Computed values

[DFT-PBEsol] Ta2NbSi2C5 in P3m1: lowest optical phonon frequency at Γ (imaginary shown as negative) = 38.71 cm-1
[MACE-MPA-0 (machine-learned potential)] La2P in I41/amd: lowest optical phonon frequency at Γ (imaginary shown as negative) = 66.05 cm-1
[DFT-PBEsol] BaNb2O6 in C2/m, -2.4% uniaxial strain along [001]: lowest optical phonon frequency at Γ (imaginary shown as negative) = 79.12 cm-1
[vdW-DF-C09] AuLa₂LiO₂Se₂ in P4̄m2, #115: lowest optical phonon frequency at Γ (imaginary shown as negative) = 39.47 cm-1
[DFT-PBEsol] HfSb₂ in P4/nmm, #129: lowest optical phonon frequency at Γ (imaginary shown as negative) = 56.79 cm-1
[DFT-r2SCAN] Ag₂BGaO₄ in I4̄, #82, biaxially strained by +0.75% in the (001) plane: lowest optical phonon frequency at Γ (imaginary shown as negative) = 64.60 cm-1
[optB88-vdW] PPdSr in P6₃/mmc, #194: lowest optical phonon frequency at Γ (imaginary shown as negative) = 69.86 cm-1
[DFT-HSE06] B2NP in P-4m2, at 8 GPa: lowest optical phonon frequency at Γ (imaginary shown as negative) = 433.2 cm-1
[DFT-HSE06] TiVGe4 in F222: lowest optical phonon frequency at Γ (imaginary shown as negative) = 94.13 cm-1
[DFT-r2SCAN] CaGa₃La₂ in P4/mmm, #123, uniaxially strained by -1.2% along [001]: lowest optical phonon frequency at Γ (imaginary shown as negative) = 56.22 cm-1
[MACE-MPA-0+D3(BJ) (machine-learned potential)] RbCaSbCl6 in P312: lowest optical phonon frequency at Γ (imaginary shown as negative) = 18.98 cm-1
[SevenNet-0+D3(BJ) (machine-learned potential)] O₄Rb₂Te in I4̄2m, #121: lowest optical phonon frequency at Γ (imaginary shown as negative) = 29.65 cm-1
[PET-MAD-S 1.6 (machine-learned potential)] AsTeY₂ in R3̄m, #166, lattice fixed to that of Sc₂AsTe: lowest optical phonon frequency at Γ (imaginary shown as negative) = 153.6 cm-1
[PBEsol+U+D4] Mg₂O₆SrU in R3̄, #148: lowest optical phonon frequency at Γ (imaginary shown as negative) = 104.0 cm-1, average electronic part of the relative permittivity = 3.872, mean long-wavelength refractive index = 1.968, birefringence Δn (ne − no) = 0.134
[DFT-r2SCAN] Ba₃HfO₉PbSn in P3m1, #156, lattice fixed to that of Ba₃HfTiSnO₉: lowest optical phonon frequency at Γ (imaginary shown as negative) = 84.01 cm-1, average electronic part of the relative permittivity = 4.450, mean long-wavelength refractive index = 2.110, birefringence Δn (ne − no) = -0.005
[r²SCAN+D3(BJ)-ATM] GaH₄Rb in F4̄3m, #216, biaxially strained by +1% in the (111) plane: lowest optical phonon frequency at Γ (imaginary shown as negative) = 54.89 cm-1, average electronic part of the relative permittivity = 2.545, mean long-wavelength refractive index = 1.595, birefringence Δn (ne − no) = 0.001
[SevenNet-l3i5 (machine-learned potential)] As₄BeGe₂Mg in I4̄, #82: lowest optical phonon frequency at Γ (imaginary shown as negative) = 57.80 cm-1
[MACE-MPA-0 (machine-learned potential)] As₃GaIn₂ in P3m1, #156: lowest optical phonon frequency at Γ (imaginary shown as negative) = 27.99 cm-1
[DFT-PBEsol] K2YBiS4 in P2/m, +0.75% uniaxial strain along [100]: lowest optical phonon frequency at Γ (imaginary shown as negative) = 60.65 cm-1
[rVV10] FIO₂ in Cc, #9: lowest optical phonon frequency at Γ (imaginary shown as negative) = 86.33 cm-1
[DFT-r2SCAN] HfSe in P6₃/mmc, #194, lattice fixed to that of TiSe: lowest optical phonon frequency at Γ (imaginary shown as negative) = 150.0 cm-1
[DFT-PBEsol] Fe₂O₆SbSc in R3, #146 (remark: not the ground state): lowest optical phonon frequency at Γ (imaginary shown as negative) = 126.2 cm-1
[DFT-PBEsol] AuCuK₂O₄ in Amm2, #38: lowest optical phonon frequency at Γ (imaginary shown as negative) = 85.00 cm-1
[DFT-PBEsol] AlAs₂B₄Sb₃ in Imm2, #44, uniaxially strained by +2.25% along [001]: lowest optical phonon frequency at Γ (imaginary shown as negative) = 59.31 cm-1